Calculated properties

* barium gold gallium silicide Ba2Au6GaSi in Fm-3m: DFT (r2SCAN) reflectance (450 nm) 37 %, reflectance (550 nm) 28 %, reflectance (633 nm) 49 %, reflectance (650 nm) 53 %
* intermetallic SrNiSn2 in Cmcm: DFT (r2SCAN) reflectance (450 nm) 42 %, reflectance (550 nm) 41 %, reflectance (633 nm) 44 %, reflectance (650 nm) 44 %